AlGa$_{2}$B$_{2}$N$_{5}$ (R3m) | vdW-DF-cx | hole mass (harmonic mean over directions) 0.752 m_e
SnMgDy (I4/mmm) | DFT (r2SCAN) | bulk modulus 62 GPa
MgZrIrPt (F-43m) | DFT (r2SCAN) | states at Fermi level with spin-orbit coupling 0.49 per eV per atom | cohesive energy with spin-orbit coupling 5.58 eV/atom
Cd(0001)/baddeleyite-type ZrO$_{2}$($\bar{1}$11) | r²SCAN+rVV10 with HSE06 band edges | electron barrier 1.07 eV
GdK$_{3}$As$_{2}$S$_{8}$ (C2/c) | r²SCAN+rVV10 | elastic constant (C46) 0.3 GPa
TmPaGe2O8 (I-4m2) | DFT (r2SCAN) | electron density of states mass 31 m_e | effective density of conduction states at 300 K 4.4e+21 per cm³ | distance to the next conduction band 0.00 eV
SnPt$_{8}$ (I4/mmm) | DFT (r2SCAN) | net moment 0.00 μB per atom
Mn$_{3}$O$_{4}$ (manganese(II,III) oxide) (Pbcm) | r²SCAN+U | rms displacement along one axis at 0 K (Mn) 0.041 Å | rms displacement along one axis at 0 K (O) 0.055 Å
NpYCs$_{2}$S$_{4}$ (P2/m) | hybrid DFT (HSE06) | theoretical band gap 1.81 eV
melt-quenched amorphous silicon-carbon (50 at.% Si and 50 at.% C, density 2.86 g/cm³) | r²SCAN+rVV10 (remark: a learned potential made the glass; this method failed its lab check; its conductivities tend to be low) | Allen-Feldman thermal conductivity at 300 K 1.51 W/(m K) | thermal diffusivity at 300 K 0.712 mm²/s
AlIn$_{2}$Y$_{2}$ (C2/m) | DFT (r2SCAN) | interband ε2 (3 eV) 15 | interband ε2 (5 eV) 8.5
MnSr$_{2}$OS$_{3}$ (P$\bar{1}$) | DFT (r2SCAN) | largest atomic moment 4.15 μB | magnetisation 0.00 T | lead of parallel spins over the best other order -70 meV per magnetic atom